Crystal; Space group; Case; Functional; Remark; Result; expt.
C10H10Cl2CoN2O2; C2/c; -; r²SCAN+rVV10; -; magnetic moment 0.11 μB/atom; -
PbSr2B3P3O15; C2, monoclinic; +1% uniaxial strain along [100]; GGA-PBEsol; -; volume 11.7 Å³/atom; -
ScAgSrS3; P21/m, monoclinic; free holes; HSE06+SOC; -; "Seebeck coefficient at 900 K (doping 1e+18 per cm³) 650 μV/K; Seebeck coefficient at 900 K (doping 1e+19 per cm³) 452 μV/K; Seebeck coefficient at 900 K (doping 1e+20 per cm³) 256 μV/K; Seebeck coefficient at 900 K (doping 1e+21 per cm³) 76 μV/K"; -
double perovskite Ba2NiMoO6; Fm-3m; -; r²SCAN+U; -; formation energy -2.49 eV/atom; -
Pd2GeO6; C2/m, monoclinic; 2D form, 1 layer; rVV10; -; surface electron affinity 6.60 eV; -
lead feldspar (Al2PbSi2O8); C2/c, monoclinic; -; r²SCAN; -; "energy above hull 0.0 meV/atom; cohesive energy 6.13 eV/atom; density 4.12 g/cm³; formation energy with spin-orbit coupling -2.867 eV/atom"; Al2PbSi2O8 (triclinic lead feldspar): density = 4.093 g/cm³
alpha-CaSiO3; C2/c, monoclinic; Ca vacancy (VCa), site 4a at 0 0 0; r²SCAN with HSE06 band edges; further charges may be stable; "unpaired electrons (charge -1) 1; unpaired electrons (charge -2) 0.00"; -
Tl6TeO6; R-3, rhombohedral; at 300 K; r²SCAN; -; "cubic forces at classical thermal displacements percent of harmonic 18; four phonon percent of heat carrying phonons scattering 25; tunnelling percent of conductivity 37"; -
SnSe2; R-3m, rhombohedral; at 300 K; r²SCAN+rVV10; -; "lattice thermal conductivity within one 100 nm grain (a) 6.7 W/(m K); lattice thermal conductivity within one 100 nm grain (b) 6.7 W/(m K); lattice thermal conductivity within one 100 nm grain (c) 0.71 W/(m K)"; -
Pt3RuCa2Ge4; P-4m2, tetragonal; -; r²SCAN; -; "colour CIELAB (L*) 81; colour CIELAB (a*) -3; colour CIELAB (b*) 8; colour CIELAB (C*) 8"; -
Co4Ba3Ge4; I-43m, cubic; -; r²SCAN; -; "interband ε2 (3 eV) 10; interband ε2 (5 eV) 7.5"; -
CaIr2Zn2B; P4/mmm; -; r²SCAN; -; "absorption of a small sphere in water (400 to 700 nm) 15 μm²/μm³; absorption of a small sphere in water (700 to 1350 nm) 7.1 μm²/μm³"; -
NbVNi; Imma; -; r²SCAN; -; "permittivity at 633 nm (ε1) -0.37; permittivity at 633 nm (ε2) 28"; -
In9Pd2La3; Immm, orthorhombic; -; r²SCAN; -; resistivity times mean free path along worst axis 52.3 ×10⁻¹⁶ Ω m²; -
Rh5Cu2; Immm; +1.2% uniaxial strain along [001]; r²SCAN; -; volume 13.2 Å³/atom; -
KAuI4O12; P1, triclinic; -; HSE; -; "theoretical least direct gap 3.64 eV; theoretical band gap with spin-orbit coupling 3.61 eV; theoretical least direct gap with spin-orbit coupling 3.64 eV"; -
Zr4IrAg; P4/mmm; -; r²SCAN; -; formation energy -0.38 eV/atom; -
Al2SiTe; I-42d; -; r²SCAN; -; "refractive indices for light polarised (across c) 3.120; refractive indices for light polarised (along c) 3.097"; -
Gd4PdGa12; Im-3m; (110) surface; r²SCAN; -; surface energy 1.13 J/m2; -
rock-salt SnTe; Fm-3m, cubic; +1.5% uniaxial strain along [111], other dimensions held; HSE; -; "onset of strong absorption (10 per μm) 0.889 eV; reflectance at 589 nm 76.15 %; refractive index at 589 nm 3.966; extinction coefficient at 589 nm 6.469; refractive index at 193 nm 1.495; extinction coefficient at 193 nm 1.387"; unstrained SnTe (Fm-3m): refractive index = 6.5 (at 1000 nm, 298 K)
Nb3In2F9; C2/m, monoclinic; -; r²SCAN; -; "energy above hull 53 meV/atom; cohesive energy 4.92 eV/atom; density 4.59 g/cm³"; -
Np2PaNaO8; C2, monoclinic; -; r²SCAN; -; "energy above hull 41 meV/atom; cohesive energy 6.56 eV/atom; density 9.20 g/cm³; formation energy with spin-orbit coupling -3.349 eV/atom"; -
Al4RhCeSi2; P4/mmm, tetragonal; -; r²SCAN; -; "field gradient Vzz (Rh) 1.93 ×10²¹ V/m²; field gradient's asymmetry (Rh) 0.54; field gradient Vzz (Al) 3.09 ×10²¹ V/m²; field gradient's asymmetry (Al) 0.73; quadrupole coupling size (Al) 10.9 MHz; highest NQR line (Al) 3.03 MHz"; -
ZnRhSr2; Amm2, orthorhombic; -; r²SCAN; -; states at the Fermi level 0.47 per eV per atom; -